Simulation summary

1. Ni<sub>2</sub>PtFe (Pmm2): PBEsol volume of the unit cell (8 atoms) 95.49 Å³
2. MoAl5 (P6322): PBEsol volume of the unit cell 181.6 Å³, number of formula units Z 2
3. NbInF<sub>6</sub> (R-3): r2SCAN volume of the unit cell (hexagonal axes) 388.1 Å³, number of formula units Z 3, volume per atom 16.17 Å³
4. NaCl-type radium sulfide: r2SCAN volume of the unit cell 290.4 Å³, number of formula units Z 4
5. InMg<sub>5</sub>Sb<sub>4</sub> (Cm): r2SCAN volume of the unit cell (60 atoms) 1622 Å³, volume per atom 27.03 Å³
6. Al<sub>4</sub>ThHo (Immm): r2SCAN volume of the unit cell (Z = 2) 260.9 Å³
7. Sr<sub>2</sub>N<sub>2</sub>H (C2/c): r2SCAN volume of the unit cell 360.0 Å³, number of formula units Z 4, volume per atom 18.00 Å³
8. WNb<sub>2</sub>MoSe<sub>8</sub> (Pmm2): rVV10 volume of the unit cell (12 atoms) 265.1 Å³, volume per atom 22.09 Å³
9. pyrite-type iron diselenide: PBEsol volume of the unit cell 184.4 Å³, number of formula units Z 4
10. FeNbO4 (Cmmm): MACE-MPA-0 (machine-learned potential) (remark: not the ground state) volume of the unit cell (12 atoms) 138.5 Å³
11. Zn<sub>4</sub>SeS<sub>3</sub> (P-43m): r2SCAN volume of the unit cell 162.6 Å³, number of formula units Z 1
12. Mg<sub>2</sub>ScSe<sub>3</sub>F (P-6m2): WC volume of the unit cell (7 atoms) 128.5 Å³
13. stillwellite-type lead borophosphate: r²SCANh volume of the unit cell (Z = 3) 284.4 Å³
14. Sn<sub>3</sub>Hf<sub>2</sub>S<sub>4</sub>Se<sub>6</sub> (P3m1): rev-vdW-DF2 volume of the unit cell (15 atoms) 374.1 Å³
15. Mn<sub>4</sub>Li<sub>3</sub>O<sub>8</sub> (R-3m): r²SCAN+U volume of the unit cell (hexagonal axes) 428.4 Å³, number of formula units Z 3
16. Ti<sub>2</sub>SbS (R3m): r²SCAN+rVV10 volume of the unit cell (hexagonal axes) 212.0 Å³, number of atoms in the cell 12, volume per atom 17.67 Å³
17. AuCuBa<sub>2</sub> (P6<sub>3</sub>/mmc): PET-OMAD-S (machine-learned potential) volume of the unit cell 291.6 Å³, number of formula units Z 2
18. CPb<sub>3</sub> (P-4m2): PBEsol volume of the unit cell 107.5 Å³, number of atoms in the cell 4
19. TaMo (Cmmm): SevenNet-0 (machine-learned potential) volume of the unit cell 67.89 Å³, number of formula units Z 2
20. BaTbCuS3 (Cmcm): r²SCAN+rVV10 volume of the unit cell (Z = 4) 548.6 Å³
21. Be4TeSe3 (I-42m): r²SCAN+rVV10 volume of the unit cell 293.3 Å³, number of formula units Z 2, volume per atom 18.33 Å³
22. Sc2GeSe4 (Fd-3m): r²SCANh volume of the unit cell 1445 Å³, number of formula units Z 8
23. Hf<sub>3</sub>Sn<sub>2</sub>Ge<sub>5</sub> (R3m): PBEsol volume of the unit cell (hexagonal axes) 840.7 Å³, number of formula units Z 3
24. Mg2ZrS3O (Cm): vdW-DF-cx volume of the unit cell 284.3 Å³, number of atoms in the cell 14
25. Tl2BeSnTe4 (I-42m): r²SCAN+rVV10 volume of the unit cell 491.2 Å³, number of formula units Z 2, volume per atom 30.70 Å³
26. In<sub>3</sub>P<sub>2</sub>Sb (Imm2): PET-OMat-S (machine-learned potential) volume of the unit cell 353.8 Å³, number of formula units Z 2, volume per atom 29.49 Å³
27. defect chalcopyrite mercury gallium selenide: optB86b-vdW volume of the unit cell 363.0 Å³, number of atoms in the cell 14
28. ZnBa<sub>2</sub>O<sub>2</sub>Br<sub>2</sub> (C2/m): MS-PBEl volume of the unit cell 367.9 Å³, number of formula units Z 2
29. Nb<sub>4</sub>Ta<sub>2</sub>CN<sub>2</sub> (C2): r2SCAN volume of the unit cell (18 atoms) 244.1 Å³
30. NbZrC<sub>2</sub> (R-3m): PBE volume of the unit cell (hexagonal axes, Z = 3) 145.5 Å³, volume per atom 12.12 Å³
31. TiZrHf<sub>6</sub>O<sub>2</sub> (P4/mmm): PBEsol volume of the unit cell (10 atoms) 173.7 Å³
32. Hg<sub>6</sub>S<sub>3</sub>SeTe<sub>2</sub> (P3m1): PET-OMAD-S (machine-learned potential) volume of the unit cell 346.3 Å³, number of formula units Z 1, volume per atom 28.86 Å³